First-principles data

At the LDA level, PbLu₃C (space group Pm3̄m) shows a conventional cell volume of 101.2 Å³ and a number of atoms in the cell of 5.
According to r2SCAN+U, Cr₂EuCeO₆ (space group Imm2) has a conventional cell volume of 228.0 Å³ and a number of formula units Z of 2.
At the PBE+D3(BJ)+SOC level, cubic SrF₂ shows a conventional cell volume of 194.3 Å³ and a number of atoms in the cell of 12.
At the HSEsol level, β-pyrochlore Os₂RbO₆ shows a conventional cell volume of 1012 Å³ and a number of formula units Z of 8.
According to r2SCAN, Y2Cu5Bi (space group P4/mmm) has a conventional cell volume (Z = 1) of 140.8 Å³ and a volume per atom of 17.60 Å³.
At the PBEsol level, Ba2SrAl2SnSe9 (space group P-3m1) shows a conventional cell volume of 391.9 Å³, a number of formula units Z of 1 and a volume per atom of 26.12 Å³.
According to r2SCAN, MgCaBaP₂ (space group Cmc2₁) has a conventional cell volume of 530.6 Å³ and a number of formula units Z of 4.
According to r2SCAN, V2PdAu2 (space group C2/m) has a conventional cell volume of 157.4 Å³ and a number of formula units Z of 2.
According to PBEsol, Ag₂PbSiS₃Se (space group P1) has a conventional cell volume of 176.9 Å³ and a number of formula units Z of 1.
At the RPBE level, Al₆AsP₅ (space group P31m) shows a conventional cell volume (12 atoms) of 260.7 Å³ and a volume per atom of 21.72 Å³.
According to HSE06, CdIr₅NiMgB₂ (space group P2/m) has a conventional cell volume of 261.2 Å³ and a number of atoms in the cell of 20.
According to r2SCAN, BiAgBaSr (space group F4̄3m) has a conventional cell volume (Z = 4) of 557.7 Å³ and a volume per atom of 34.86 Å³.
According to PBEsol, WRbCs₂O₃F₃ (space group R3) (remark: doubtful: the cells may differ in a second way, such as a distortion that only some of them made, so their differences needn't come from the stated change) has a conventional cell volume (hexagonal axes) of 594.2 Å³ and a number of formula units Z of 3.
According to r2SCAN, HfCuKS₃ (space group Cmcm) has a conventional cell volume (Z = 4) of 511.9 Å³.
At the PBE level, NaBi (space group P4/mmm) shows a conventional cell volume (2 atoms) of 58.11 Å³ and a volume per atom of 29.05 Å³.
At the optPBE-vdW level, ZnSnSrSb₂ (space group Cmc2₁) shows a conventional cell volume (Z = 4) of 610.7 Å³.
At the PBEsol level, Co₂LiSbSe₄ (space group I4̄2m) shows a conventional cell volume (Z = 2) of 347.9 Å³.
At the PET-OMat-S (machine-learned potential) level, NbMnO₃ (space group R3̄c) shows a conventional cell volume (hexagonal axes) of 364.0 Å³ and a number of atoms in the cell of 30.
At the PBEsol level, PtRu (space group P4/mmm) shows a conventional cell volume (2 atoms) of 28.19 Å³ and a volume per atom of 14.09 Å³.
According to r2SCAN+D3(BJ), SnGeSe₄ (space group P4̄2c) has a conventional cell volume (12 atoms) of 342.4 Å³.
At the r2SCAN level, Li2MgSn (space group F-43m) shows a conventional cell volume (16 atoms) of 308.4 Å³.
According to PBEsol, BaSrLa2CoTe2O12 (space group R3) has a conventional cell volume (hexagonal axes) of 753.3 Å³ and a number of formula units Z of 3.
At the GFN1-xTB (tight binding) level, CaF2-type CoSi₂ shows a conventional cell volume (Z = 4) of 164.1 Å³ and a volume per atom of 13.68 Å³.
According to r2SCAN, VTlCsF₂Br₄ (space group I4̄m2) has a conventional cell volume of 545.9 Å³ and a number of atoms in the cell of 18.
According to r2SCAN, MAB phase Mn2AlB2 (space group Cmmm) has a conventional cell volume of 95.90 Å³, a number of atoms in the cell of 10 and a volume per atom of 9.590 Å³.
According to MACE-MPA-0 (machine-learned potential), La₃SrAs₃S (space group P6̄m2) has a conventional cell volume of 269.2 Å³ and a number of atoms in the cell of 8.
At the B1WC level, MgRb₂GeS₄ (space group I4̄2m) shows a conventional cell volume of 400.1 Å³, a number of atoms in the cell of 16 and a volume per atom of 25.01 Å³.
According to r2SCAN, HfSi (space group Cmmm) has a conventional cell volume of 69.88 Å³ and a number of atoms in the cell of 4.
According to SevenNet-l3i5 (machine-learned potential), Y₂La₄O₉ (space group C2/m) has a conventional cell volume of 473.5 Å³ and a number of formula units Z of 2.
According to MACE-MPA-0 (machine-learned potential), CaYPd4Ga2 (space group P-6m2) has a conventional cell volume (Z = 1) of 156.6 Å³.
At the SCAN level, NiAs-type SnPt shows a conventional cell volume (4 atoms) of 79.32 Å³.
According to r2SCAN, ZrMn2GeC (space group Cmcm) has a conventional cell volume (Z = 4) of 276.0 Å³ and a volume per atom of 13.80 Å³.